First-principles data

YScCTe in P63mc by r²SCAN => cell volume V 163.2 Å³, number of formula units Z 2
vanadium oxydibromide in Imm2 by PBE => cell volume V 202.8 Å³, number of atoms in the cell 8
Cu3BiS4 in I-42m by HSE06 => cell volume V 326.0 Å³, number of formula units Z 2
Ag2ZnZr2F14 in C2/m by r²SCAN => cell volume V 548.7 Å³, number of atoms in the cell 38
Y2BiO2 in I4/mmm by r²SCAN+D4 => cell volume V 199.9 Å³, number of formula units Z 2, volume per atom 19.99 Å³
CsAcSiO4 in P212121 by r²SCAN => cell volume V 454.2 Å³, number of formula units Z 4, volume per atom 16.22 Å³
PdIn in Pm-3m by LDA => cell volume V 33.68 Å³, number of atoms in the cell 2
δ-AuSn by BLYP => cell volume V (Z = 2) 104.7 Å³, volume per atom 26.17 Å³
CuBaH3 in Pm-3m by PBEsol => cell volume V 57.94 Å³, number of formula units Z 1
Cs5Sb8 in P21/c by r²SCAN+rVV10 => cell volume V 2280 Å³, number of formula units Z 4
LiTl2Er2W4O16 in P1 by r²SCAN+U => cell volume V (25 atoms) 324.0 Å³
Zn4Te3Se in Amm2 by r²SCAN => cell volume V 455.4 Å³, number of formula units Z 2
NaBaFe2O6 in P1 by r²SCAN => cell volume V 472.4 Å³, number of formula units Z 4
Rh2ZnPdBi8 in I4/mmm by PET-OMat-S (machine-learned potential) => cell volume V 641.7 Å³, number of formula units Z 2
Er3Cu4Ge4 in Immm by r²SCAN => cell volume V (Z = 2) 374.4 Å³, volume per atom 17.02 Å³
TiTa3N4 in Pm-3m by r²SCAN => cell volume V (8 atoms) 82.96 Å³, volume per atom 10.37 Å³
sodium hydroxide in R-3 by PBE => cell volume V (hexagonal axes, Z = 18) 845.6 Å³, volume per atom 15.66 Å³
MgSnN2 in I-42d by PBE => cell volume V (16 atoms) 228.4 Å³
chalcopyrite silver indium sulfide by PET-OMat-S (machine-learned potential) => cell volume V (16 atoms) 403.6 Å³
Li2PbGeTe2SSe in Cm by HSE06 => cell volume V 430.2 Å³, number of atoms in the cell 16, volume per atom 26.89 Å³
Hg2NiPoO6 in R-3 by r²SCAN+U => cell volume V (hexagonal axes, 30 atoms) 377.4 Å³
Ta2OsB2 in P4/mnc by PBE => cell volume V (20 atoms) 240.2 Å³
α-cobalt iodide by HSE06+D3 (remark: D3 may have made this false) => cell volume V (3 atoms) 88.80 Å³, volume per atom 29.60 Å³
CsPaS3 in Pm-3m by r²SCAN+rVV10 => cell volume V 146.1 Å³, number of atoms in the cell 5
Pb3ZrTi2O9 in P4mm by PBEsol => cell volume V (15 atoms) 197.1 Å³, volume per atom 13.14 Å³
Cd3SSe2 in Imm2 by PET-OMAD-S+D3(BJ) (machine-learned potential) => cell volume V 313.4 Å³, number of formula units Z 2
CuScSnS3 in Cmc21 by r²SCAN+rVV10 => cell volume V (24 atoms) 477.8 Å³
silver in I4/mmm by PBE => cell volume V 35.97 Å³, number of atoms in the cell 2, volume per atom 17.99 Å³
ScCoRu in Imma by r²SCAN => cell volume V (Z = 4) 180.6 Å³
Sr2TiSnO6 in I4/m by rigid-ion Morse (force field) (remark: doubtful) => cell volume V 254.7 Å³, number of formula units Z 2, volume per atom 12.73 Å³
SrCaAgF5 in Cmcm by r²SCAN => cell volume V (160 atoms) 2330 Å³, volume per atom 14.56 Å³
monteponite (cadmium oxide) by vdW-DF-cx => cell volume V 104.4 Å³, number of formula units Z 4